Formula & Symmetry & Case & Theory & Remark & Result \\
\hline
Pr₃WO₆(BO₃) & P6₃ & V_O⁰, O-rich chemical potential, lattice site 6c, frac. coords. [0.2, 0.73, 0.66] & r2SCAN meta-GGA & - & formation energy before geometry optimization 5.83 eV; change in total magnetization ΔM (4f moments not counted) 0.0 Bohr magnetons \\
Mn₂GeSe₅ & P2₁/m & - & r2SCAN+rVV10 & - & formation energy -0.55 eV/atom \\
SrIn & Fdd2 & - & r2SCAN + SOC & The undoped crystal's own electrons and holes change the coefficient by 10 μV/K or more up to 10²⁰ per cm³ at 300 K, up to 10²¹ at 600 K and up to 10²¹ at 900 K, and the second set's often at heavier doping and lower temperature too. Those values, of which some even have their sign reversed, hang on the overlap, and on giving electrons and holes the same relaxation time. r2SCAN can close a real gap. HSE06 gives these bands no gap & undoped c-axis Seebeck coefficient at 300 K 14 μV K⁻¹; undoped c-axis Seebeck coefficient at 600 K -7 μV K⁻¹; undoped c-axis Seebeck coefficient at 900 K -19 μV K⁻¹ \\
iridium disulphide & Pnma & electron self-trapping & r2SCAN meta-GGA & no self-trapped carrier was found & polaron binding energy 0.00 eV \\
TlCuScF₆ & C2 & - & r2SCAN+U & - & magnitude of the Cu spin magnetic moment with spin-orbit coupling 0.81 Bohr magnetons; net spin moment with SOC 1.00 μB per formula unit \\
Na₂Ni₃O₆ & P1̄ & - & r2SCAN+U & - & net spin moment 0.18 μB per atom \\
Ge₂SeS & P2₁/m & hole transport & HSE06 + SOC & - & highest power factor normalised by the relaxation time at 300 K 12 ×10¹⁰ W/(m K² s); highest power factor normalised by the relaxation time at 600 K 32 ×10¹⁰ W/(m K² s); highest power factor normalised by the relaxation time at 900 K 50 ×10¹⁰ W/(m K² s) \\
Mn2Au6Ga & P42/mnm & - & r2SCAN + SOC & - & μ₀M_spin 0.68 T \\
InTeSe₃ (001) surface & P2₁/m & top layer Se, then Te & r2SCAN+rVV10 & - & workfunction 5.34 eV \\
Ca₂MnBr₆ & C2/m & - & r2SCAN+U+rVV10 & - & formation energy -1.94 eV/atom \\
Al₂IrO₆ (112̄0) surface & P3̄1m & - & r2SCAN meta-GGA & - & surface energy σ 1.76 J/m² \\
Y₃Pt₂Ni & P4/mmm & - & HSE06 hybrid DFT & doubtful: it includes the strain energy of another functional's geometry & formation energy -1.01 eV/atom \\
melt-quenched amorphous TiO₂-Ta₂O₅-TeO₂ (28.4 mol% TeO₂ and 13.6 mol% Ta₂O₅, balance TiO₂) & - & - & r2SCAN+rVV10 & a learned potential made the glass & cv (harmonic, 500 K) 0.513 J/g·K; cv (harmonic, 600 K) 0.532 J/g·K \\
Ba₂Bi₂O₅ & P2₁/c & V_Bi & HSE06 hybrid DFT & - & triple donor level (3+/2+) above Ev 0.33 eV; triple donor level (3+/2+) below Ec 2.67 eV; double donor level (2+/+) above Ev 0.49 eV; double donor level (2+/+) below Ec 2.51 eV; donor level (+/0) above Ev 0.66 eV; donor level (+/0) below Ec 2.35 eV \\
melt-quenched amorphous Al₂O₃-doped SiO₂ (17 mol% Al₂O₃) & - & - & r2SCAN with HSE06's shift & a learned potential made the glass & theoretical Tauc gap energy ET 6.756 eV; n(633 nm) 1.508 \\
CsNiPdF₅ & Imma & 300 K & r2SCAN+U & - & a-axis phonon thermal conductivity κph 0.62 W/m-K; κL,b 1.4 W/m-K; κL,c 1.2 W/m-K \\
Zn2TiF8 & C2/m & electrons & r2SCAN + SOC & The electrons are so heavy that they may hop rather than move in bands, which the calculation assumes & highest power factor normalised by the relaxation time at 300 K 5.4 ×10¹⁰ W/(m K² s); highest power factor normalised by the relaxation time at 600 K 6.0 ×10¹⁰ W/(m K² s); highest power factor normalised by the relaxation time at 900 K 4.9 ×10¹⁰ W/(m K² s) \\
scheelite erbium vanadate & - & - & r2SCAN meta-GGA & - & number of 5d electrons per erbium atom in filled states 1.1; DOS-weighted average of E − E_VBM over occupied Er 5d states -3.13 eV; number of 3d electrons per vanadium atom in filled states 2.9; DOS-weighted average of E − E_VBM over occupied V 3d states -3.38 eV; number of 2p electrons per oxygen atom in filled states 4.8; DOS-weighted average of E − E_VBM over occupied O 2p states -2.30 eV \\
melt-quenched amorphous HfO₂-SiO₂-ZrO₂ (27 mol% SiO₂ and 11 mol% ZrO₂, balance HfO₂) & - & - & r2SCAN+rVV10 & a learned potential made the glass & cv (harmonic, 500 K) 0.403 J/g·K; cv (harmonic, 600 K) 0.419 J/g·K \\
AgBiPdF₆ & P4₂nm & - & r2SCAN meta-GGA & - & Néel point 7.7 K; magnetic transition temperature (MFA) 15 K; Curie-Weiss temperature θCW -23 K; spin wave (SW) bandwidth WSW 5.6 meV; maximum magnon velocity 1.7 km/s \\
MgIr2Si2 & I4/mmm & - & r2SCAN meta-GGA & - & mean atomic volume 15.7 Å^3/atom \\
GdPd₂O₄ & I4₁/a & - & BEEF-vdW & - & density of states within about 0.4 eV of the Fermi energy 0.512 states/eV per atom; spin polarization around the Fermi energy 4.93 %; maximum local spin moment 6.750 Bohr magnetons \\
Zr₂Ni₂Cu & Immm & - & r2SCAN meta-GGA & - & bulk modulus 154 GPa \\
HfZrIr₂ & Cmcm & - & r2SCAN meta-GGA & - & number of 5d electrons per hafnium atom in filled states 2.9; normalized first moment of the occupied Hf 5d projected density of states about EF -2.83 eV; number of 4d electrons per zirconium atom in filled states 3.0; normalized first moment of the occupied Zr 4d projected density of states about EF -3.52 eV; number of 5d electrons per iridium atom in filled states 8.0; normalized first moment of the occupied Ir 5d projected density of states about EF -3.23 eV \\